Crystal & Space group & Theory & Cesium electric field gradient (V_zz) [×10²¹ V/m²] & Cs-site field-gradient asymmetry parameter & Cs quadrupolar coupling magnitude [MHz] & Maximum cesium nuclear quadrupole resonance (NQR) frequency [MHz] & Thallium electric field gradient (V_zz) [×10²¹ V/m²] & Tl-site field-gradient asymmetry parameter \\
\hline
CsTlGeS3 & P-1 & r2SCAN+rVV10 & 4.47 & 0.02 & 0.370 & 0.079 & -13.3 & 0.30 \\